Ge$_2$SeS (R3m); r2SCAN + SOC (remark: The undoped crystal's own electrons and holes change the coefficient by 10 μV/K or more up to 10¹⁹ per cm³ at 600 K and up to 10²⁰ at 900 K, and the second set's often at heavier doping and lower temperature too. Those values, of which some even have their sign reversed, hang on the gap, and on giving electrons and holes the same relaxation time. r2SCAN usually makes a gap too narrow. HSE06 gives these bands a gap of 0.64 eV); electrical conductivity per relaxation time σ/τ of the undoped material at 300 K: 0.0024 ×10¹⁸ per Ω m s; electrical conductivity per relaxation time σ/τ of the undoped material at 600 K: 0.24 ×10¹⁸ per Ω m s; electrical conductivity per relaxation time σ/τ of the undoped material at 900 K: 1.4 ×10¹⁸ per Ω m s
Ag$_4$Au$_5$ (I4/mmm); DFT (LDA); density of states within about 0.4 eV of the Fermi energy: 0.282 states/eV per atom
Li6Ta4Mn5H30 (I-4); DFT-r2SCAN; volume: 6.5 Å^3/atom
Ba$_4$Sb$_2$O$_9$ (P2$_1$/c); DFT-r2SCAN; formation energy per atom: -2.46 eV per atom